Computed values

| crystal | space group | functional | lowest optical phonon at the zone centre (negative if imaginary) [cm⁻¹] |
|---|---|---|---|
| Si2N | P42/mnm | DFT-PBEsol | -77.52 |